Computed values

When ordered Cs₀.₅Rb₀.₅HgBi in P4mm is calculated with DFT-LDA, the lowest zone-centre optic mode frequency (negative when imaginary) is 33.40 cm-1.